Calculated properties

## hexagonal Nb3S4 in P6_3/m
DFT (r2SCAN) results
volume: 19.5 Å³/atom

## monoclinic C6H8N10 in P2_1/c
r²SCAN+rVV10 results
Bader volume averaged over C sites: 5.7 Å³
Bader volume averaged over H sites: 3.0 Å³
Bader volume averaged over N sites: 16.2 Å³

## monoclinic C4H8Br2CdN8 in P2_1/c
r²SCAN+rVV10 results
volume: 11.9 Å³/atom

## orthorhombic GaSc4SbN in Cmcm, Mössbauer signal from 121Sb nuclei
DFT (r2SCAN) results
δ_IS (Sb, rel. to InSb): 1.79 mm/s
antimony nuclear quadrupole coupling e²Qq: 2.27 mm/s
principal EFG component V_zz at the Sb site: -5.19 ×10²¹ V/m²
asymmetry parameter of the electric field gradient at Sb: 0.23

## orthorhombic Ir2SrSi2 in Fddd
DFT (r2SCAN) results
optical reflectivity R at 450 nm: 37 %
optical reflectivity R at 550 nm: 32 %
optical reflectivity R at 633 nm: 38 %
optical reflectivity R at 650 nm: 39 %

## tetragonal GaV7 in I4/mmm
DFT (r2SCAN) results
crystallographic density D_x: 6.47 g/cm³
decomposition energy ΔE_d (compound minus competing phases): 40 meV atom⁻¹
crystal binding energy relative to isolated atoms: 4.55 eV per atom
DOS at E_F: 0.78 per eV per atom

## MgSnH6 in R-3
DFT (r2SCAN) results
remark: doubtful: two programs disagree under PBEsol
isotropic Poisson ratio (VRH): 0.089

## orthorhombic Rh5FeHf6 in Cmmm
DFT (r2SCAN) results
magnitude of the spin contribution to the iron magnetic moment in the presence of SOC: 1.99 Bohr magnetons